[vdW-DF3-opt1] Zr2FeSi3 in P63/mmc: unit cell volume (Z = 2) = 173.7 Å³
[PET-OMAD-S (machine-learned potential)] RhZn2Ga in P21/m, No. 11: unit cell volume (8 atoms) = 110.0 Å³
[r²SCAN] Ga3NAs2 in P3m1: unit cell volume (Z = 1) = 112.8 Å³, volume per atom = 18.80 Å³
[r²SCAN] MgTiMoO6 in P42nm, No. 102: unit cell volume = 192.8 Å³, number of formula units Z = 2
[PBEsol] InGa5As6 in Cm, No. 8: unit cell volume = 565.5 Å³, number of atoms in the cell = 24
[r²SCAN] Zn6S2Te3Se in P1, No. 1: unit cell volume (12 atoms) = 291.3 Å³, volume per atom = 24.28 Å³
[r²SCAN] LiZr2N3 in Cmcm, No. 63: unit cell volume = 331.7 Å³, number of atoms in the cell = 24
[r2SCAN+rVV10] Ta3As2Te2 in R-3m, No. 166: unit cell volume (hexagonal axes) = 893.8 Å³, number of formula units Z = 6
[PET-MAD-S 1.6 (machine-learned potential)] KTlSeS in Ima2, No. 46: unit cell volume = 448.9 Å³, number of atoms in the cell = 16
[r²SCAN] TaMnIr2 in P4/mmm, No. 123 (remark: doubtful: it relaxed to a cell whose proportions differ from the given one's by over 8%): unit cell volume = 59.61 Å³, number of formula units Z = 1
[r²SCAN] Rb2TlAuH6 in Fm-3m, No. 225: unit cell volume = 617.0 Å³, number of atoms in the cell = 40, volume per atom = 15.43 Å³
[r²SCAN] ilmenite-type LiNbO3 in R-3, No. 148: unit cell volume (hexagonal axes, Z = 6) = 334.6 Å³